{"formula": "hexagonal Ba3YPd2O9", "sg": "#194", "xc": "r2SCAN", "remark": "may be too low, without LO-TO splitting", "phonon cut-off frequency ν_max [1/cm]": 762}
{"formula": "rhombohedral Y3ScO6", "sg": "#148", "xc": "r2SCAN", "phonon cut-off frequency ν_max [1/cm]": 658, "maximum longitudinal phonon frequency at the Gamma point [1/cm]": 652, "average phonon frequency ⟨ω⟩ [1/cm]": 334, "Debye temperature from the mean phonon frequency [K]": 640, "largest gap in the vibrational density of states (VDOS) [1/cm]": 16, "vibrational zero-point energy [meV atom⁻¹]": 62.1}
{"formula": "CsMnBr3", "sg": "P63/mmc", "xc": "r2SCAN+U+rVV10", "phonon cut-off frequency ν_max [1/cm]": 224, "average phonon frequency ⟨ω⟩ [1/cm]": 97, "Debye temperature from the mean phonon frequency [K]": 185, "largest gap in the vibrational density of states (VDOS) [1/cm]": 0, "vibrational zero-point energy [meV atom⁻¹]": 18.0, "specific heat at constant volume at 298 K [J g⁻¹ K⁻¹]": 0.285}
{"formula": "monoclinic MgCl2·2H2O", "sg": "#12", "xc": "r2SCAN+rVV10", "phonon cut-off frequency ν_max [1/cm]": 3662, "maximum longitudinal phonon frequency at the Gamma point [1/cm]": 3662, "average phonon frequency ⟨ω⟩ [1/cm]": 877, "Debye temperature from the mean phonon frequency [K]": 1682, "largest gap in the vibrational density of states (VDOS) [1/cm]": 1877, "vibrational zero-point energy [meV atom⁻¹]": 163.1}
{"formula": "monoclinic CaZn3O4", "sg": "#8", "xc": "r2SCAN", "phonon cut-off frequency ν_max [1/cm]": 595, "maximum longitudinal phonon frequency at the Gamma point [1/cm]": 591, "average phonon frequency ⟨ω⟩ [1/cm]": 308, "Debye temperature from the mean phonon frequency [K]": 591, "largest gap in the vibrational density of states (VDOS) [1/cm]": 13, "vibrational zero-point energy [meV atom⁻¹]": 57.3}
{"formula": "monoclinic Al4GeO8", "sg": "#12", "xc": "r2SCAN", "phonon cut-off frequency ν_max [1/cm]": 947, "maximum longitudinal phonon frequency at the Gamma point [1/cm]": 947, "average phonon frequency ⟨ω⟩ [1/cm]": 489, "Debye temperature from the mean phonon frequency [K]": 937, "largest gap in the vibrational density of states (VDOS) [1/cm]": 0, "vibrational zero-point energy [meV atom⁻¹]": 90.9}
{"formula": "Sc3CoC4", "sg": "Immm", "xc": "r2SCAN", "phonon cut-off frequency ν_max [1/cm]": 1065, "average phonon frequency ⟨ω⟩ [1/cm]": 419, "Debye temperature from the mean phonon frequency [K]": 804, "largest gap in the vibrational density of states (VDOS) [1/cm]": 283, "vibrational zero-point energy [meV atom⁻¹]": 77.9, "specific heat at constant volume at 298 K [J g⁻¹ K⁻¹]": 0.591}
{"formula": "orthorhombic BaCaSn", "sg": "#62", "xc": "r2SCAN", "phonon cut-off frequency ν_max [1/cm]": 178, "maximum longitudinal phonon frequency at the Gamma point [1/cm]": 178, "average phonon frequency ⟨ω⟩ [1/cm]": 101, "Debye temperature from the mean phonon frequency [K]": 194, "largest gap in the vibrational density of states (VDOS) [1/cm]": 32, "vibrational zero-point energy [meV atom⁻¹]": 18.8}
{"formula": "triclinic MgIn6WO12", "sg": "#2", "xc": "r2SCAN+U", "phonon cut-off frequency ν_max [1/cm]": 698, "average phonon frequency ⟨ω⟩ [1/cm]": 335, "Debye temperature from the mean phonon frequency [K]": 643, "largest gap in the vibrational density of states (VDOS) [1/cm]": 48, "vibrational zero-point energy [meV atom⁻¹]": 62.4, "specific heat at constant volume at 298 K [J g⁻¹ K⁻¹]": 0.360}
{"formula": "Am4OBr6", "sg": "P63mc", "xc": "r2SCAN+rVV10", "phonon cut-off frequency ν_max [1/cm]": 366, "maximum longitudinal phonon frequency at the Gamma point [1/cm]": 366, "average phonon frequency ⟨ω⟩ [1/cm]": 110, "Debye temperature from the mean phonon frequency [K]": 211, "largest gap in the vibrational density of states (VDOS) [1/cm]": 190, "vibrational zero-point energy [meV atom⁻¹]": 20.4}
{"formula": "orthorhombic Cr2ZrTaO8", "sg": "#65", "xc": "r2SCAN+U", "remark": "has imaginary modes; may be too low, without LO-TO splitting", "phonon cut-off frequency ν_max [1/cm]": 816}
{"formula": "monoclinic Gd3(BO3)2F3", "sg": "#15", "xc": "r2SCAN", "phonon cut-off frequency ν_max [1/cm]": 1393, "maximum longitudinal phonon frequency at the Gamma point [1/cm]": 1393, "average phonon frequency ⟨ω⟩ [1/cm]": 428, "Debye temperature from the mean phonon frequency [K]": 821, "largest gap in the vibrational density of states (VDOS) [1/cm]": 247, "vibrational zero-point energy [meV atom⁻¹]": 79.6}
{"formula": "filled skutterudite CeRu4As12", "xc": "r2SCAN", "remark": "may be too low, without LO-TO splitting", "phonon cut-off frequency ν_max [1/cm]": 293}
{"formula": "AuInTe2", "sg": "I-42m", "xc": "r2SCAN+rVV10", "phonon cut-off frequency ν_max [1/cm]": 199, "maximum longitudinal phonon frequency at the Gamma point [1/cm]": 195, "average phonon frequency ⟨ω⟩ [1/cm]": 100, "Debye temperature from the mean phonon frequency [K]": 192, "largest gap in the vibrational density of states (VDOS) [1/cm]": 22, "vibrational zero-point energy [meV atom⁻¹]": 18.7}
{"formula": "tetragonal LiScO2", "sg": "#141", "xc": "r2SCAN", "phonon cut-off frequency ν_max [1/cm]": 767, "maximum longitudinal phonon frequency at the Gamma point [1/cm]": 767, "average phonon frequency ⟨ω⟩ [1/cm]": 363, "Debye temperature from the mean phonon frequency [K]": 697, "largest gap in the vibrational density of states (VDOS) [1/cm]": 0, "vibrational zero-point energy [meV atom⁻¹]": 67.6}
{"formula": "rhombohedral Sr2FePdO6", "sg": "#148", "xc": "r2SCAN+U", "remark": "may be too low, without LO-TO splitting", "phonon cut-off frequency ν_max [1/cm]": 657}
{"formula": "monoclinic OsSbS", "sg": "#14", "xc": "r2SCAN", "phonon cut-off frequency ν_max [1/cm]": 430, "average phonon frequency ⟨ω⟩ [1/cm]": 224, "Debye temperature from the mean phonon frequency [K]": 429, "largest gap in the vibrational density of states (VDOS) [1/cm]": 64, "vibrational zero-point energy [meV atom⁻¹]": 41.6, "specific heat at constant volume at 298 K [J g⁻¹ K⁻¹]": 0.195}
{"formula": "OsAl2", "sg": "I4/mmm", "xc": "r2SCAN", "phonon cut-off frequency ν_max [1/cm]": 489, "average phonon frequency ⟨ω⟩ [1/cm]": 272, "Debye temperature from the mean phonon frequency [K]": 522, "largest gap in the vibrational density of states (VDOS) [1/cm]": 23, "vibrational zero-point energy [meV atom⁻¹]": 50.6, "specific heat at constant volume at 298 K [J g⁻¹ K⁻¹]": 0.262}
{"formula": "trigonal MgSiTeO6", "sg": "#163", "xc": "r2SCAN", "phonon cut-off frequency ν_max [1/cm]": 836, "maximum longitudinal phonon frequency at the Gamma point [1/cm]": 836, "average phonon frequency ⟨ω⟩ [1/cm]": 469, "Debye temperature from the mean phonon frequency [K]": 900, "largest gap in the vibrational density of states (VDOS) [1/cm]": 25, "vibrational zero-point energy [meV atom⁻¹]": 87.3}
{"formula": "cubic SnTe", "xc": "r2SCAN+rVV10", "remark": "may be too low, without LO-TO splitting", "phonon cut-off frequency ν_max [1/cm]": 144}
{"formula": "monoclinic ZrAsO4", "sg": "#8", "xc": "r2SCAN", "phonon cut-off frequency ν_max [1/cm]": 990, "maximum longitudinal phonon frequency at the Gamma point [1/cm]": 990, "average phonon frequency ⟨ω⟩ [1/cm]": 384, "Debye temperature from the mean phonon frequency [K]": 736, "largest gap in the vibrational density of states (VDOS) [1/cm]": 53, "vibrational zero-point energy [meV atom⁻¹]": 71.3}
{"formula": "tetragonal Cu2MoSe4", "sg": "#111", "xc": "r2SCAN+rVV10", "phonon cut-off frequency ν_max [1/cm]": 345, "maximum longitudinal phonon frequency at the Gamma point [1/cm]": 345, "average phonon frequency ⟨ω⟩ [1/cm]": 168, "Debye temperature from the mean phonon frequency [K]": 322, "largest gap in the vibrational density of states (VDOS) [1/cm]": 63, "vibrational zero-point energy [meV atom⁻¹]": 31.2}
{"formula": "Cu4CdZnSn2S8", "sg": "P-42m", "xc": "r2SCAN", "phonon cut-off frequency ν_max [1/cm]": 356, "average phonon frequency ⟨ω⟩ [1/cm]": 191, "Debye temperature from the mean phonon frequency [K]": 367, "largest gap in the vibrational density of states (VDOS) [1/cm]": 69, "vibrational zero-point energy [meV atom⁻¹]": 35.6, "specific heat at constant volume at 298 K [J g⁻¹ K⁻¹]": 0.395}
{"formula": "KCa(NH2)3", "sg": "P21/c", "xc": "r2SCAN", "phonon cut-off frequency ν_max [1/cm]": 3481, "average phonon frequency ⟨ω⟩ [1/cm]": 982, "Debye temperature from the mean phonon frequency [K]": 1884, "largest gap in the vibrational density of states (VDOS) [1/cm]": 1813, "vibrational zero-point energy [meV atom⁻¹]": 182.7, "specific heat at constant volume at 298 K [J g⁻¹ K⁻¹]": 1.29}
{"formula": "LaWN3", "sg": "Amm2", "xc": "r2SCAN", "remark": "has imaginary modes; may be too low, without LO-TO splitting", "phonon cut-off frequency ν_max [1/cm]": 990}
{"formula": "BiInSe3", "sg": "R3m", "xc": "r2SCAN+rVV10", "phonon cut-off frequency ν_max [1/cm]": 199, "maximum longitudinal phonon frequency at the Gamma point [1/cm]": 199, "average phonon frequency ⟨ω⟩ [1/cm]": 113, "Debye temperature from the mean phonon frequency [K]": 216, "largest gap in the vibrational density of states (VDOS) [1/cm]": 0, "vibrational zero-point energy [meV atom⁻¹]": 20.9}
{"formula": "cubic SnGe7", "sg": "#215", "xc": "r2SCAN", "remark": "may be too low, without LO-TO splitting", "phonon cut-off frequency ν_max [1/cm]": 275}
{"formula": "orthorhombic ScSbO4", "sg": "#65", "xc": "r2SCAN", "phonon cut-off frequency ν_max [1/cm]": 837, "maximum longitudinal phonon frequency at the Gamma point [1/cm]": 837, "average phonon frequency ⟨ω⟩ [1/cm]": 395, "Debye temperature from the mean phonon frequency [K]": 757, "largest gap in the vibrational density of states (VDOS) [1/cm]": 0, "vibrational zero-point energy [meV atom⁻¹]": 73.4}
{"formula": "triclinic LiC5H3O4N2·H2O", "sg": "#1", "xc": "r2SCAN+rVV10", "phonon cut-off frequency ν_max [1/cm]": 3571, "maximum longitudinal phonon frequency at the Gamma point [1/cm]": 3571, "average phonon frequency ⟨ω⟩ [1/cm]": 977, "Debye temperature from the mean phonon frequency [K]": 1875, "largest gap in the vibrational density of states (VDOS) [1/cm]": 1326, "vibrational zero-point energy [meV atom⁻¹]": 181.8}
{"formula": "SrCu2O3", "sg": "Cmmm", "xc": "r2SCAN", "phonon cut-off frequency ν_max [1/cm]": 665, "maximum longitudinal phonon frequency at the Gamma point [1/cm]": 665, "average phonon frequency ⟨ω⟩ [1/cm]": 287, "Debye temperature from the mean phonon frequency [K]": 551, "largest gap in the vibrational density of states (VDOS) [1/cm]": 22, "vibrational zero-point energy [meV atom⁻¹]": 53.4, "measured": "Debye temperature = 400 K (calorimetric, approximate value, low-temperature specific heat)"}
{"formula": "rhombohedral HfS2", "sg": "#166", "xc": "r2SCAN+rVV10", "phonon cut-off frequency ν_max [1/cm]": 340, "average phonon frequency ⟨ω⟩ [1/cm]": 214, "Debye temperature from the mean phonon frequency [K]": 410, "largest gap in the vibrational density of states (VDOS) [1/cm]": 0, "vibrational zero-point energy [meV atom⁻¹]": 39.8, "specific heat at constant volume at 298 K [J g⁻¹ K⁻¹]": 0.278}
{"formula": "tetragonal Sr2CuRhO6", "sg": "#87", "xc": "r2SCAN", "remark": "may be too low, without LO-TO splitting", "phonon cut-off frequency ν_max [1/cm]": 646}